First-principles data

We ran GGA-PBE on SnGe3Hf2N8 (Pm) and found that its volume of the unit cell is 207.8 Å³, its number of atoms in the cell is 14 and its volume per atom is 14.84 Å³.
When Al2B (aluminum boride) (P6_3/mmc, no. 194) is calculated with rVV10, the volume of the unit cell is 94.38 Å³, the number of atoms in the cell is 6 and the volume per atom is 15.73 Å³.
When Ba2CaWO6 (barium calcium tungsten oxide) (Fm-3m, no. 225) is calculated with r2SCAN+U, the volume of the unit cell is 594.4 Å³, the number of atoms in the cell is 40 and the volume per atom is 14.86 Å³.
When half-Heusler PdSnZr is calculated with GGA-PBE (remark: doubtful: the cell isn't fully relaxed), the volume of the unit cell (Z = 4) is 259.9 Å³.
We ran r²SCAN on Zn2ZrF8 (zinc zirconium fluoride) (C2/m, no. 12) and found that its volume of the unit cell is 279.0 Å³ and its number of atoms in the cell is 22.
When ZrPb2 (P21/m) is calculated with OFR2, the volume of the unit cell (6 atoms) is 148.6 Å³.
When the Ti-Mo-Al compound Ti2MoAl5 (Pmm2, no. 25) is calculated with HSE, the volume of the unit cell (Z = 1) is 123.9 Å³.
We ran rVV10 on TiTe3 (titanium telluride) (P-1, no. 2) and found that its volume of the unit cell (8 atoms) is 227.1 Å³.
We ran MACE-MPA-0+D3(BJ) (machine-learned potential) on Al2GeO8Sc2 (C2/m, no. 12) and found that its volume of the unit cell is 273.6 Å³ and its number of formula units Z is 2.
When O6SiTi2 (Pnma, no. 62) is calculated with r2SCAN+rVV10, the volume of the unit cell (Z = 4) is 387.4 Å³.
When GaS (gallium sulfide) (I4/mcm, no. 140) is calculated with LDA, the volume of the unit cell is 308.0 Å³, the number of atoms in the cell is 16 and the volume per atom is 19.25 Å³.
When hexagonal CrSi2 is calculated with BLYP, the volume of the unit cell (Z = 3) is 112.0 Å³.
We ran r²SCAN on Ca2AuBi (Fm-3m) and found that its volume of the unit cell (Z = 4) is 435.0 Å³.
When GeSi5V3 (C2, no. 5) is calculated with PET-MAD-S 1.6 (machine-learned potential), the volume of the unit cell is 228.5 Å³ and the number of formula units Z is 2.
When La2MgSnO6 (R-3) is calculated with HSE, the volume of the unit cell (hexagonal axes) is 385.2 Å³ and the number of atoms in the cell is 30.
When the Zr-Ti-Rh compound ZrTiRh (P4/nmm, no. 129) is calculated with r²SCAN, the volume of the unit cell (6 atoms) is 103.5 Å³.
We ran MACE-MPA-0 (machine-learned potential) on Rh2Cu3Al5 (Cm) and found that its volume of the unit cell is 289.0 Å³ and its number of formula units Z is 2.
When BiSe2 (bismuth selenide) (P-1, no. 2) is calculated with r2SCAN+D3(BJ), the volume of the unit cell (Z = 2) is 176.4 Å³.
When Bi23IrO36 (bismuth iridium oxide) (P1, no. 1) is calculated with r²SCAN, the volume of the unit cell is 973.8 Å³ and the number of atoms in the cell is 60.
We ran PET-MAD-S 1.6 (machine-learned potential) on Pb5Se3Te2 (C2/m, no. 12) and found that its volume of the unit cell is 635.6 Å³ and its number of atoms in the cell is 20.
When NOTa (I4_1md, no. 109) is calculated with GGA-PBEsol, the volume of the unit cell is 156.0 Å³ and the number of formula units Z is 4.
We ran r²SCAN on the Li-Zn-Sc-Ni compound Li3ZnSc8Ni4 (I4/mmm, no. 139) and found that its volume of the unit cell is 576.3 Å³, its number of formula units Z is 2 and its volume per atom is 18.01 Å³.
When MgZrO3 (magnesium zirconium oxide) (R-3c, no. 167) is calculated with HSE, the volume of the unit cell (hexagonal axes, 30 atoms) is 359.2 Å³.
When RbAlAs (rubidium aluminum arsenide) (C2/m, no. 12) is calculated with PET-OMat-S+D3(BJ) (machine-learned potential), the volume of the unit cell is 324.6 Å³ and the number of formula units Z is 4.
We ran r²SCAN on the La-Pt-Au-Cd compound LaPtAuCd2 (I4mm, no. 107) and found that its volume of the unit cell (10 atoms) is 227.3 Å³.
When the Fe-Ni compound Fe3Ni7 (C2/m, no. 12) is calculated with r²SCAN, the volume of the unit cell (20 atoms) is 218.8 Å³.
We ran MACE-MPA-0+D3(BJ) (machine-learned potential) on wurtzite CdS (P6_3mc, no. 186) and found that its volume of the unit cell is 101.3 Å³ and its number of atoms in the cell is 4.
We ran r²SCAN on CuZr3Te6 (copper zirconium telluride) (P31m, no. 157) and found that its volume of the unit cell is 288.0 Å³ and its number of formula units Z is 1.
When the Hf-Zn-In compound HfZnIn2 (P4/mmm, no. 123) is calculated with r²SCAN, the volume of the unit cell (Z = 1) is 78.80 Å³.
We ran B3LYP+SOC on Au8F6S (R-3, no. 148) and found that its volume of the unit cell (hexagonal axes, 45 atoms) is 820.1 Å³.
When RbK2I3 (P-3m1) is calculated with r²SCAN, the volume of the unit cell is 279.6 Å³ and the number of formula units Z is 1.
We ran r²SCAN on AsLaNNi2 (Cmcm, no. 63) and found that its volume of the unit cell (20 atoms) is 291.2 Å³.